Computed values

Pd3Al2 (space group I4/mmm) by r²SCAN → product λ⟨ω²⟩ of EPC constant and mean square phonon frequency in r2SCAN, with any SOC correction 106 meV², α²F-weighted log-average phonon energy from r2SCAN, including any correction for SOC 13.8 meV